Calculated properties

V6CN2 (space group P-31m, #162) by SevenNet-0 (machine-learned potential) => elastic constant C44 90.46 GPa, Poisson's ratio (Hill average) 0.387, longitudinal speed of sound in a polycrystal 8.079 km/s, transverse speed of sound in a polycrystal 3.474 km/s, elastic Debye temperature 530.1 K
ZrNbIn (space group I4mm, #107) by PET-OMat-S (machine-learned potential) (remark: doubtful: the cell is unstable against strain in DFT) => elastic constant C44 60.39 GPa, Poisson's ratio (Hill average) 0.375
Hg5SSeTe3 (space group R3m, #160) by SOGGA => elastic constant C44 11.66 GPa, Poisson's ratio (Hill average) 0.370, longitudinal speed of sound in a polycrystal 2.854 km/s, transverse speed of sound in a polycrystal 1.296 km/s, elastic Debye temperature 138.2 K
Cu2SnBi (space group P-3m1, #164) by MACE-MPA-0 (machine-learned potential) => elastic constant C44 28.41 GPa, Poisson's ratio (Hill average) 0.352, longitudinal speed of sound in a polycrystal 3.177 km/s, transverse speed of sound in a polycrystal 1.520 km/s, elastic Debye temperature 185.6 K
ordered Hg0.8Zn0.2S (space group I-4m2, #119) by SevenNet-0 (machine-learned potential) => elastic constant C44 20.07 GPa, Poisson's ratio (Hill average) 0.375, longitudinal speed of sound in a polycrystal 3.224 km/s, transverse speed of sound in a polycrystal 1.441 km/s, elastic Debye temperature 164.2 K
KAg3TiSe4 (space group P-43m, #215) by GAM => elastic constant C44 2.86 GPa, Poisson's ratio (Hill average) 0.401
ordered InP0.8As0.2 (space group I-4m2, #119) by PET-OMAD-S (machine-learned potential) => elastic constant C44 40.82 GPa, Poisson's ratio (Hill average) 0.292, Vickers hardness (empirical estimate) 4.568 GPa, longitudinal speed of sound in a polycrystal 4.567 km/s, transverse speed of sound in a polycrystal 2.473 km/s, elastic Debye temperature 277.5 K
LaAuPb (space group P6_3mc, #186) by GGA-PBEsol => elastic constant C44 45.01 GPa, Poisson's ratio (Hill average) 0.285, longitudinal speed of sound in a polycrystal 3.232 km/s, transverse speed of sound in a polycrystal 1.773 km/s, elastic Debye temperature 197.8 K